| compound | functional | remark | result | measured |
|---|---|---|---|---|
| I-42d CuInS2(101) on I-42d ZnSiAs2(101), fit 2 | r2SCAN+rVV10 | - | interface separation work (W_sep) 0.86 J/m2; minimum atom–atom separation across the interface 2.32 Å; dipole at the interface 0.27 eV | - |
| Ag(001) on LiF(001) (rock salt structure) | r2SCAN+rVV10 | this method failed a lab check: a work of adhesion's change between two substrates | work of interfacial separation per unit area 0.370 J/m2; W_ad (capped at 2γ_metal) 0.371 J/m2; equilibrium wetting angle θ_eq 136 ° | - |
| scheelite-type CaZnF₄(001) deposited on kesterite Cu₂ZnSnS₄(001), lattice match 2 | r2SCAN+rVV10 | - | interface separation energy 0.699 J/m2; closest atomic contact across the interface 2.08 Å; interfacial dipole energy -0.537 eV | - |
| bcc Li(111) deposited on trigonal Ta₂C(0001), lattice match 4 | r2SCAN+rVV10 | - | interface separation energy 2.36 J/m2; closest atomic contact across the interface 2.93 Å; work function of Li minus that of Ta₂C -2.18 eV | - |
| Fm-3m MgSe(100) on P213 ZrOS(110) | r2SCAN+rVV10 | - | interface separation energy 0.86 J/m2; closest atomic contact across the interface 2.00 Å; interfacial dipole energy -0.36 eV | - |
| LaAgP₂Se₆ in bilayer form | r2SCAN+rVV10 | this method failed a lab check: work of separation | separation work 0.264 J/m2 | - |
| rock salt-type HfC(001)/Fe(110) interface | r2SCAN+rVV10 | - | work of interfacial separation per unit area 3.13 J/m2; W_ad (capped at 2γ_metal) 3.13 J/m2; equilibrium wetting angle θ_eq 84 °; interfacial separation 2.16 Å | Fe on HfC: work of adhesion 2.87 J/m² (1823 K, liquid metal, in vacuum, sessile drop contact angle) |
| Cmc21 Ag5SbS4(110) on C2/m ZnV2O6(10-1) | r2SCAN+rVV10 | - | interface separation energy 0.47 J/m2; closest atomic contact across the interface 2.24 Å; interfacial dipole energy -0.43 eV | - |
| Cmcm Sr2Ta2O7(010) on R-3m Sr2NBr(10-14) | r2SCAN+rVV10 | - | interface separation energy 0.91 J/m2; closest atomic contact across the interface 2.50 Å; interfacial dipole energy 0.31 eV | - |
| monoclinic Bi₂O₃(010) deposited on rhombohedral GeSb₂Te₄(0001) | r2SCAN+rVV10 | - | interface separation energy 0.274 J/m2; closest atomic contact across the interface 3.09 Å; interfacial dipole energy -0.200 eV | - |
| orthorhombic SiS₂(010) deposited on orthorhombic BiInO₃(100) | r2SCAN+rVV10 | - | interface separation energy 0.273 J/m2; closest atomic contact across the interface 2.97 Å; interfacial dipole energy -0.338 eV | - |
| R-3m PdCoO2(0001) on F-43m ZnS(111)A | r2SCAN+rVV10 | this method failed a lab check: work of separation | interface separation energy 2.19 J/m2 | - |
| bcc Nb(100) deposited on cubic Nb₃Pt(100) | r2SCAN+rVV10 | - | interface separation energy 4.39 J/m2; closest atomic contact across the interface 2.50 Å; work function of Nb minus that of Nb₃Pt -0.17 eV | - |
| tetragonal TaMoN(001) deposited on defect chalcopyrite ZnAl₂Te₄(100) | r2SCAN+rVV10 | this method failed a lab check: work of separation | interface separation energy 0.648 J/m2 | - |
| cubic PtSn₂(110) deposited on delafossite PtCoO₂(011̄2) | r2SCAN+rVV10 | - | interface separation energy 1.61 J/m2; closest atomic contact across the interface 2.14 Å; work function of PtSn₂ minus that of PtCoO₂ -0.41 eV | - |
| orthorhombic Ni₃B(001) deposited on hexagonal GaN(101̄0) | r2SCAN+rVV10 | this method failed a lab check: work of separation | interface separation energy 3.40 J/m2 | - |
| R-3 CrBr3(0001) on P42/nmc ZrO2(101) | r2SCAN+rVV10 | - | interface separation energy 0.35 J/m2; closest atomic contact across the interface 3.32 Å; interfacial dipole energy -0.43 eV | - |
| trigonal PtSe₂(0001) deposited on TaN(112̄0) (P6̄m2) | r2SCAN+rVV10 | - | interface separation energy 1.75 J/m2; closest atomic contact across the interface 2.34 Å; work function of PtSe₂ minus that of TaN 0.31 eV | - |
| Ni(111) on Ga2O3(010) (β-gallia structure) | r2SCAN+rVV10 | this method failed a lab check: a work of adhesion's change between two substrates | work of interfacial separation per unit area 2.13 J/m2; W_ad (capped at 2γ_metal) 2.13 J/m2; equilibrium wetting angle θ_eq 97.9 ° | - |
| δ-NbN(100) deposited on cubic TaC(100) | r2SCAN+rVV10 | - | interface separation energy 3.56 J/m2; closest atomic contact across the interface 2.20 Å; work function of NbN minus that of TaC -0.361 eV | - |
| Pmn21 Cu2ZnSiS4(010) on I-42m Cu2HgSiTe4(103) | r2SCAN+rVV10 | - | interface separation energy 0.297 J/m2; closest atomic contact across the interface 2.28 Å; interfacial dipole energy -0.0625 eV | - |
| C2221 Y3TaO7(010) on Immm LiC(011), fit 2 | r2SCAN+rVV10 | - | interface separation energy 1.13 J/m2; closest atomic contact across the interface 1.83 Å; interfacial dipole energy 0.877 eV | - |
| hexagonal PbI₂(0001) [4H polytype] deposited on rhombohedral Al₂O₃(0001) | r2SCAN+rVV10 | - | interface separation energy 0.347 J/m2; closest atomic contact across the interface 2.99 Å; interfacial dipole energy -1.22 eV | - |
| delafossite PtCoO₂(011̄2) deposited on cuprite Cu₂O(110) | r2SCAN+rVV10 | this method failed a lab check: work of separation | interface separation energy 1.52 J/m2 | - |
| B2 YAg(100) deposited on orthorhombic LaOS(110) | r2SCAN+rVV10 | this method failed a lab check: work of separation | interface separation energy 3.50 J/m2 | - |
| orthorhombic Sc₂Te₃(001) deposited on tetragonal BaTiO₃(110) | r2SCAN+rVV10 | - | interface separation energy 1.29 J/m2; closest atomic contact across the interface 1.91 Å; interfacial dipole energy 0.742 eV | - |
| Pa-3 SrN2O6(111) on C2/m MgV2O6(201) | r2SCAN+rVV10 | - | interface separation energy 0.69 J/m2; closest atomic contact across the interface 2.14 Å; interfacial dipole energy -0.31 eV | - |
| cubic AlP(110) deposited on orthorhombic perovskite NaMgF₃(001) | r2SCAN+rVV10 | - | interface separation energy 1.28 J/m2; closest atomic contact across the interface 1.81 Å; interfacial dipole energy 1.76 eV | - |
| tetragonal HfO₂(100) deposited on cubic Y₂O₃(110) | r2SCAN+rVV10 | - | interface separation energy 3.24 J/m2; closest atomic contact across the interface 2.08 Å; interfacial dipole energy 1.26 eV | - |
| rock-salt NaI(100) deposited on orthorhombic PbO(100) | r2SCAN+rVV10 | - | interface separation energy 0.20 J/m2; closest atomic contact across the interface 3.74 Å; interfacial dipole energy 0.11 eV | - |
| P63/m Ba4Ta2O9(10-12) on Pnma Mg2SiO4(100) | r2SCAN+rVV10 | - | interface separation energy 1.23 J/m2; closest atomic contact across the interface 1.89 Å; interfacial dipole energy -0.451 eV | - |
| cubic Si(100) deposited on orthorhombic Sr₂Ta₂O₇(010) | r2SCAN+rVV10 | - | interface separation energy 0.94 J/m2; closest atomic contact across the interface 1.72 Å; interfacial dipole energy 1.72 eV | - |